DFT results

Formula	Symmetry	Functional	Result
niobium tin sulfide (NbSn3S8)	R-3m	BLYP	cell volume (hexagonal axes, Z = 3) 961.1 Å³
intermetallic TaWRh4Ni2	P1	GGA-PBEsol	unit cell volume 320.6 Å³; number of formula units Z 3; volume per atom 13.36 Å³
strontium gallium titanium oxide (SrGa2TiO6)	R32	r²SCAN	volume of the unit cell (hexagonal axes, Z = 3) 330.8 Å³; volume per atom 11.03 Å³
TaPt6Ga	P4/mmm	GGA-PBEsol	cell volume 120.9 Å³; number of formula units Z 1
rubidium silver gold bromide (Rb2AgAuBr6)	I4/mmm	r²SCAN+rVV10	unit cell volume 637.8 Å³; number of atoms in the cell 20; volume per atom 31.89 Å³
intermetallic Cd4La3YPd8	R-3m	r²SCAN	unit cell volume (hexagonal axes) 1035 Å³; number of atoms in the cell 48; volume per atom 21.57 Å³
calcium indium sulfide (Ca2In2S5)	P-3m1	r²SCAN+rVV10	conventional cell volume 224.3 Å³; number of formula units Z 1
intermetallic ZrZnAl2	P4/mmm	PET-OMat-S (machine-learned potential)	unit cell volume 67.89 Å³; number of formula units Z 1
dysprosium manganese silicide (DyMn2Si2)	I4/mmm	GGA-PBEsol	unit-cell volume 150.4 Å³; number of atoms in the cell 10
CaGe5Br12	C2/m	r²SCAN+rVV10	unit cell volume (36 atoms) 1067 Å³
Ru4GeSi3	R3	PET-OMat-S (machine-learned potential)	conventional cell volume (hexagonal axes) 326.6 Å³; number of formula units Z 3; volume per atom 13.61 Å³
powellite (calcium molybdate)	-	HSE	cell volume V (Z = 4) 315.5 Å³; volume per atom 13.15 Å³